Simulation summary

Calculations on LaCoAgSi2 (F222) with PBEsol+SOC yield a magnetization M of 0.24 Bohr magnetons per atom.
Calculations on Ni₂La (#227) (lattice parameters set to LaRh₂ values) with PBEsol+SOC yield a magnetization M of 0.00 Bohr magnetons per atom.